When Ti5Ni4P4 (I4/m) is calculated with r2SCAN, the elastic tensor component C16 is -5.9 GPa.
When the La-Ir-Sn compound La2IrSn (Cmcm, #63) is calculated with r2SCAN, the λ at the reflectance dip is 550 nm and the reflectance at the dip is 41 %.
We ran HSE06 on ClI2U (Cmcm, #63) and found that its calculated direct gap Eg^dir is 1.73 eV.
When a-S0.58Si0.42 is calculated with r2SCAN with HSE06's shift (remark: a learned potential made the glass; this method failed a lab check: Tauc gap, between like materials), the calculated Tauc gap energy ET is 2.820 eV.
We ran WC on the Co-Au-In-Bi compound CoAu5In2Bi2 (P3m1, #156) (remark: doubtful: it includes the strain energy of another functional's geometry) and found that its enthalpy of formation is 0.04 eV/atom.
We ran LDA on the (0 0 1) surface plane of barium antimonide Ba5Sb4 (Cmce, #64) (9.0 Å film) and found that its calculated direct gap Eg,dir is 1.224 eV.
We ran PBEsol on Rh-site Pt (Pt_Rh) in Rh-Ni-Cu compound RhNiCu2 (I-4m2, #119) (1 in 8) and found that its DOS within ~0.4 eV of EF is 1.133 states/eV per atom, its spin polarization near the Fermi level is -26.91 %, its total magnetic moment per cell is 8.112 μ_B and its maximum spin magnetic moment on a single atom is 0.549 μ_B.
When TiRhAu2 (P4/nmm) is calculated with r2SCAN (remark: metallic, and in good metals electrons carry most of the heat), the bulk/shear modulus ratio is 3.24, the vl is 4.19 km s⁻¹, the sound velocity vT (shear mode) is 1.96 km s⁻¹, the Debye sound velocity vD is 2.21 km s⁻¹, the T_Debye is 261 K and the minimal lattice thermal conductivity (k_min) is 0.71 W m⁻¹ K⁻¹.
We ran LDA on the (110) surface of Ti2NbIn (Fm-3m) (11.6 Å film) and found that its DOS within ~0.2 eV of EF is 1.199 states/eV per atom.
We ran r2SCAN on MnAl3N4 (Pm) and found that its mean atomic volume is 10.7 Å3/atom.
We ran r2SCAN+rVV10 with HSE06 band edges on Ba on Au's site in La3Au3Bi4 (I-43d) (in the growth that favours it most) and found that its defect formation energy E^f for a mid-gap Fermi level is 4.79 eV.
When the Sr-Ni-Au-Sn compound SrNiAuSn2 (P4/nmm, #129) is calculated with r2SCAN, the DOS at EF with SOC is 0.42 per eV per atom.
We ran SOGGA11 on the hafnium manganese oxide Hf2MnO3 (P-62c, #190) and found that its net magnetization is 0.54 μB/atom.
We ran HSE06 on the rubidium sodium indium bromide Rb2NaInBr4 (P2/m, #10) and found that its calculated direct gap Eg,dir is 3.811 eV.
When hexagonal GaP is calculated with r2SCAN with spin–orbit coupling, the Seebeck coefficient S of the undoped material at 900 K is -426 uV/K.
When the calcium zinc oxide CaZnO2 (Pna2_1, #33) is calculated with r2SCAN, the principal component of the electric field gradient at the calcium site is 2.17 ×10²¹ V/m², the electric field gradient asymmetry η at the calcium nucleus is 0.17, the magnitude of CQ(Ca) is 2.14 MHz, the frequency of the uppermost Ca NQR line is 0.458 MHz, the principal component of the electric field gradient at the zinc site is -2.12 ×10²¹ V/m² and the electric field gradient asymmetry η at the zinc nucleus is 0.64.